Simulation summary

Formula  Symmetry  Functional  Result
C₁₁H₁₃NO  P2₁, #4  r²SCAN + SOC  valence-band spin-splitting energy 0.00 meV; conduction-band spin splitting Δ_c 0.00 meV
Cs₂LiIrBr₆  P3̄m1, #164  r²SCAN + SOC  valence-band spin-splitting energy 0.00 meV; spin-splitting coefficient α_VB 0.00 eV Å; conduction-band spin splitting Δ_c 0.00 meV; CB spin-splitting coefficient α 0.00 eV Å